crystal; space group; case; method; remark; result; measured
GaN–a-Zr₀.₆Mg₀.₄O₁.₆ interface; -; -; r2SCAN with hybrid band edges; "a learned potential made the glass; this method failed a lab check: barrier for electrons"; ΔEc (insulator relative to the semiconductor) 1.603 eV; -
chalcopyrite ZnGeP2; I-42d; Co substituting for Zn, 1 in 8; r2SCAN; -; substitutional energy 0.7 eV; -
ε-InSe; P-6m2; at 6 GPa; r2SCAN+D3(BJ); -; "lowest zone-center optical phonon frequency (negative if imaginary) 33.40 cm-1; phonon thermal conductivity along the c-axis at 300 K 5.108 W m-1 K-1"; InSe (γ, R3m) at ambient pressure: thermal conductivity 0.76 W/(m K) (along c)
SiO2; C2221; +3% uniaxial strain along [001]; BKS (force field); -; "E_strained − E_unstrained 3.103 meV per atom; uniaxial stress (+ tensile, − compressive) 2.040 GPa"; -
intermetallic PtCo₃Al₄; Im3̄m, no. 229; -; HISS; -; computed band gap Eg 0.0 eV; -
L12 VIr₃(100)/cubic HfC(100) interface; -; -; r2SCAN+rVV10; -; "W_sep 3.72 J m-2; shortest distance across the interface 2.08 Å; contact potential difference Φ(film) − Φ(substrate) 1.31 eV"; -
C12H20N6O2; P-1; -; r2SCAN+rVV10; -; incompressibility 13 GPa; -
TaNbAuC (tantalum niobium gold carbide); R3m, no. 160; -; r2SCAN; -; "principal component of the electric field gradient at the tantalum site 7.23 ×10²¹ V/m²; Ta quadrupolar asymmetry parameter ηQ 0.00; Ta quadrupolar coupling constant CQ (absolute value) 554 MHz; highest-frequency Ta NQR line 119 MHz; principal component of the electric field gradient at the niobium site 2.72 ×10²¹ V/m²; Nb quadrupolar asymmetry parameter ηQ 0.00"; -
ThRu₂B₂ (thorium ruthenium boride); Fddd, no. 70; -; r2SCAN; -; "Im ε_inter at ħω = 3 eV 19; Im ε_inter at ħω = 5 eV 10"; -
intermetallic CoNi₃Pt₄; I4/mmm, no. 139; -; r2SCAN; -; ρ_calc 16 g cm⁻³; -
V₃Ta–a-Al₂O₃ interface; -; -; r2SCAN with HSE06 band edges; "a learned potential made the glass; doubtful"; p-type Schottky barrier 4.57 eV; -
C₃₄H₅₄Se₂; P1̄, no. 2; -; r2SCAN+D3(BJ); doubtful: the cell isn't fully relaxed; CBM effective mass 6.61 m₀; -
intermetallic Ba₈Ag₂Au; C2/m, no. 12; -; r2SCAN; -; magnetization M 0.1 μB per atom; -
Zn₃AsICl₂; Pm, no. 6; -; r2SCAN+rVV10 shifted to the HSE06 gap; -; "refractive index n (λ → ∞) 2.18; optical dielectric constant 4.77; 589 nm refractive index 2.31; birefringence Δn at long wavelengths 0.120; Δn at 589 nm 0.178; direct absorption onset at α = 1 μm⁻¹ 2.62 eV"; -
UNiSn2; P4/nmm; -; PET-OMat-S (machine-learned potential); not the ground state; V/N 22 A^3/atom; -
intermetallic Co₅Pt₆Cu; Cmmm, no. 65; -; r2SCAN; -; "DOS at EF with SOC 0.70 per eV per atom; E_coh (SOC) 4.95 eV per atom"; -
La₅V₂O₁₂ (lanthanum vanadium oxide); C2, no. 5; -; PBEsol+U; -; "C11 250 GPa; C12 98.5 GPa; C13 111 GPa; C22 186 GPa; C23 81.3 GPa; C33 205 GPa"; -
Na₂MnO₂ (sodium manganese oxide); C2/c, no. 15; -; r2SCAN+U; -; "ratio of bulk modulus to shear modulus 2.07; longitudinal sound velocity vL 5.67 km/s; transverse speed of sound 3.07 km/s; mean acoustic wave velocity 3.43 km/s; Debye temperature θD 431 K; lower limit of lattice thermal conductivity 1.2 W m-1 K-1"; -
C₈H₂₄N₄P₄; I4₁/a, no. 88; -; r2SCAN+rVV10; -; "average net Bader charge per C atom -0.72 e; average net Bader charge per H atom 0.04 e; average net Bader charge per P atom 3.37 e; average net Bader charge per N atom -2.20 e"; -
intermetallic BaIn₂; Imma, no. 74; -; r2SCAN; -; V/N 33 A^3/atom; -
C4H4N8O2; P21/c; at 4.5 GPa; HSE06+D3(BJ); -; lowest zone-center optical phonon frequency (negative if imaginary) 68.76 cm-1; -
BaMo₆Te₃S₃; P6̄, no. 174; -; r2SCAN+rVV10; -; "Im ε_inter at ħω = 3 eV 14; Im ε_inter at ħω = 5 eV 11"; -
intermetallic LaRh₂In₂; P4/nmm, no. 129; -; r2SCAN; -; "real relative permittivity (n² − k²) at 633 nm -2.7; optical dielectric constant (imaginary part, 633 nm) 21"; -
NiAs-type ScTe; -; -; r2SCAN; -; "ħΩ_p 3.1 eV; Fermi-surface rms of the electron group velocity 0.38 ×10⁶ m/s; ħω_ln 15 meV; ħω̄_2 18 meV; product λ⟨ω²⟩ of electron-phonon coupling strength and mean-square phonon energy 110 meV²; median phonon energy weighted by α²F(ω)/ω 15 meV"; -
Nb3GaC; Cmcm; -; LDA; doubtful: it includes the strain energy of another functional's geometry; formation energy per atom -0.6 eV per atom; -
CuInI₃Br; P1, no. 1; -; r2SCAN+rVV10; -; V/N 36 A^3/atom; -
MgGa2O4; P4122; Mg on Ga's site, site 4b at 0.5 0.24 0; HSE06; further charges may be stable; "charge-state transition level (1+/1-) referenced to the VBM 0.83 eV; charge-state transition level (1+/1-) under the CBM 3.93 eV"; -
C₂₁H₃₀CuF₆Sb; R3, no. 146; -; r2SCAN+rVV10; -; C15 1.6 GPa; -
Au₂O₃ (gold oxide); Fdd2, no. 43; -; r2SCAN; -; CBM effective mass 1.00 m₀; -
Y₃InO₆ (yttrium indium oxide); Ia3̄, no. 206; -; r2SCAN; -; formation energy per atom -3.3 eV per atom; -
intermetallic Y₃Zn₂Al; P3̄m1, no. 164; -; r2SCAN; -; "plasma frequency ωp 3.03 eV; rms band velocity at the Fermi level 3.27 ×10⁵ m/s; product of resistivity and mean free path 19.8 ×10⁻¹⁶ Ω m²; smallest intraband plasma frequency 2.96 eV; max. plasma freq. 3.15 eV; ρ0λ along the best axis 18.8 ×10⁻¹⁶ Ω m²"; -
NpNi₂Ge₂ (neptunium nickel germanide); P4/mmm, no. 123; +0.5% [001] uniaxial strain; HSE06; -; magnetization M 0.0 μB per atom; -